Calculated properties

Calculations on Pd₅InSb (P4/mmm, no. 123) with hybrid DFT (HSE06) yield a cell volume (7 atoms) of 120.5 Å³.
Calculations on Sn3HfO8 (R-3) with DFT (PBEsol) yield a volume of the unit cell (hexagonal axes, Z = 3) of 414.9 Å³.
With revPBE, we obtain for 6H-B phase of Ba₃NiSb₂O₉ a conventional cell volume (30 atoms) of 442.8 Å³.
With GFN1-xTB (tight binding), we obtain for ordered Ge₀.₇₅Si₀.₂₅ (P3m1, no. 156) a conventional cell volume (8 atoms) of 189.7 Å³ and a volume per atom of 23.71 Å³.
With MS0, we obtain for LiO3 (Imm2) a unit cell volume (8 atoms) of 75.03 Å³.
With DFT (r2SCAN), we obtain for Na₃CoSn₃S₈ (R-3m, no. 166) a unit cell volume (hexagonal axes, 45 atoms) of 971.1 Å³.
With r²SCAN+rVV10, we obtain for CaInN (P4/nmm, no. 129) a unit cell volume of 108.1 Å³ and a number of formula units Z of 2.
With DFT (PBEsol), we obtain for cobalt phosphoselenide (P2₁/c, no. 14) a unit-cell volume (12 atoms) of 173.3 Å³ and a volume per atom of 14.44 Å³.
Calculations on IrCo₂CuAl₂ (P-4m2, no. 115) with DFT (PBEsol) yield a cell volume of 180.4 Å³ and a number of formula units Z of 2.
With DFT (r2SCAN), we obtain for CaNd₃Sc₄Te₈ (R3m, no. 160) a conventional cell volume (hexagonal axes, Z = 3) of 1386 Å³.
With DFT (r2SCAN), we obtain for VCr₂Si₆ (I4/mmm, no. 139) a unit cell volume of 214.4 Å³, a number of formula units Z of 2 and a volume per atom of 11.91 Å³.
With rVV10, we obtain for IrPtSi2 (Pmc21) a cell volume (Z = 2) of 123.2 Å³ and a volume per atom of 15.40 Å³.
With DFT (PBEsol), we obtain for ZrPtGe2 (Pmn21) a unit-cell volume (8 atoms) of 139.0 Å³ and a volume per atom of 17.37 Å³.
With DFT (PBE), we obtain for Cd₄ZnTe₅ (Imm2, no. 44) a cell volume of 695.9 Å³ and a number of formula units Z of 2.
With GFN1-xTB (tight binding), we obtain for Sn₂GeSi₅ (Cm, no. 8) a cell volume V of 388.8 Å³ and a number of formula units Z of 2.
Calculations on Al₂In₄P₂As₃Sb (P1, no. 1) with DFT (r2SCAN) yield a volume of the unit cell (12 atoms) of 317.9 Å³ and a volume per atom of 26.49 Å³.
With r²SCAN+rVV10, we obtain for Li₂MnO₂ (Immm, no. 71) a cell volume of 105.0 Å³ and a number of formula units Z of 2.
With DFT (PBEsol), we obtain for PbSnHgS₃ (I4mm, no. 107) a unit-cell volume of 281.5 Å³ and a number of atoms in the cell of 12.
Calculations on cubic perovskite NiAgF3 (Pm-3m) with MACE-MPA-0 (machine-learned potential) yield a cell volume V of 64.43 Å³ and a number of atoms in the cell of 5.
With DFT (PBEsol), we obtain for Ir₅Ni₃Ge₄ (Pmm2, no. 25) a unit cell volume of 161.1 Å³, a number of formula units Z of 1 and a volume per atom of 13.43 Å³.
Calculations on 6H-silicon carbide (P6₃mc, no. 186) with SevenNet-l3i5 (machine-learned potential) yield a unit cell volume of 125.9 Å³ and a number of atoms in the cell of 12.
With hybrid DFT (HSE06), we obtain for NaAlTe₂ (I-42d, no. 122) a unit cell volume of 544.0 Å³ and a number of formula units Z of 4.
With r²SCAN+rVV10, we obtain for Cs₂NaGaI₆ (I4/m, no. 87) a cell volume V of 809.0 Å³ and a number of formula units Z of 2.
Calculations on LaRhGa₂ (Cmmm, no. 65) with DFT (r2SCAN) yield a unit cell volume (Z = 4) of 333.3 Å³ and a volume per atom of 20.83 Å³.